1. Ca$_6$Bi$_2$PS [P2$_1$/c]: r2SCAN+rVV10 net spin moment (with spin-orbit coupling) 0.97 μB per formula unit